Calculated properties

Compound; Space group; Theory; Result
Ni12SbTi3; P4/mmm; r²SCAN; "electrons per atom (filled shells, Sb 5p) 3.6; band centre from the Fermi level (filled shells, Sb 5p) -5.53 eV"
V5W3; Cmmm; r²SCAN; "electrons per atom (filled shells, V 3d) 3.9; band centre from the Fermi level (filled shells, V 3d) -1.42 eV; electrons per atom (filled shells, W 5d) 5.1; band centre from the Fermi level (filled shells, W 5d) -2.33 eV"
CaK2Te4U; P2/m; r2SCAN+rVV10; "electrons per atom (filled shells, K 3p) 6.0; band centre from the valence band top (filled shells, K 3p) -13.89 eV; electrons per atom (filled shells, U 6d) 2.4; electrons per atom (filled shells, U 5f) 2.9; band centre from the valence band top (filled shells, U 5f) -0.65 eV; electrons per atom (filled shells, Te 5s) 1.7"
LaTlZn; P63/mmc; r²SCAN; "electrons per atom (filled shells, La 5d) 2.2; band centre from the Fermi level (filled shells, La 5d) -1.95 eV; electrons per atom (filled shells, La 4f) 0.1; band centre from the Fermi level (filled shells, La 4f) -1.32 eV; electrons per atom (filled shells, Zn 3d) 10; band centre from the Fermi level (filled shells, Zn 3d) -7.41 eV"
ILuO6Sr; P-31c; r²SCAN; "electrons per atom (filled shells, Lu 5d) 1.1; band centre from the valence band top (filled shells, Lu 5d) -2.69 eV; electrons per atom (filled shells, Lu 4f) 14; band centre from the valence band top (filled shells, Lu 4f) -1.63 eV; electrons per atom (filled shells, I 5p) 1.4; band centre from the valence band top (filled shells, I 5p) -5.84 eV"
B2BaMnO5; P21/c; r2SCAN+U; "electrons per atom (filled shells, Ba 5p) 5.9; band centre from the valence band top (filled shells, Ba 5p) -11.70 eV; electrons per atom (filled shells, Mn 3d) 5.2; band centre from the valence band top (filled shells, Mn 3d) -2.57 eV; electrons per atom (filled shells, B 2p) 1.1; band centre from the valence band top (filled shells, B 2p) -5.89 eV"
GaLa2Ni6Si; C2/m; r²SCAN; "electrons per atom (filled shells, La 5d) 2.2; band centre from the Fermi level (filled shells, La 5d) -2.67 eV; electrons per atom (filled shells, La 4f) 0.2; band centre from the Fermi level (filled shells, La 4f) -1.83 eV; electrons per atom (filled shells, Ni 3d) 8.9; band centre from the Fermi level (filled shells, Ni 3d) -2.03 eV"
B4Ca2Co2Ir2Rh; Fmmm; r²SCAN; "electrons per atom (filled shells, Co 3d) 7.9; band centre from the Fermi level (filled shells, Co 3d) -2.21 eV; electrons per atom (filled shells, Rh 4d) 8.3; band centre from the Fermi level (filled shells, Rh 4d) -2.89 eV; electrons per atom (filled shells, Ir 5d) 8.0; band centre from the Fermi level (filled shells, Ir 5d) -3.33 eV"
AgF5Pu; C2/c; r2SCAN+U; "electrons per atom (filled shells, F 2p) 5.5; band centre from the valence band top (filled shells, F 2p) -3.85 eV"
NiO6ReSr; C2; r2SCAN+U; "electrons per atom (filled shells, Ni 3d) 8.0; band centre from the valence band top (filled shells, Ni 3d) -3.19 eV; electrons per atom (filled shells, Re 5d) 3.8; band centre from the valence band top (filled shells, Re 5d) -5.31 eV; electrons per atom (filled shells, O 2p) 4.9; band centre from the valence band top (filled shells, O 2p) -2.80 eV"
Ca2IrNiO6; C2/m; r2SCAN+U; "electrons per atom (filled shells, Ni 3d) 8.1; band centre from the valence band top (filled shells, Ni 3d) -3.10 eV; electrons per atom (filled shells, Ir 5d) 6.1; band centre from the valence band top (filled shells, Ir 5d) -5.18 eV; electrons per atom (filled shells, O 2p) 5.1; band centre from the valence band top (filled shells, O 2p) -3.06 eV"
In2Ni9Ta; P4/mmm; r²SCAN; "electrons per atom (filled shells, Ta 5d) 4.1; band centre from the Fermi level (filled shells, Ta 5d) -3.47 eV; electrons per atom (filled shells, Ni 3d) 8.9; band centre from the Fermi level (filled shells, Ni 3d) -1.82 eV; electrons per atom (filled shells, In 5s) 1.3; band centre from the Fermi level (filled shells, In 5s) -6.65 eV"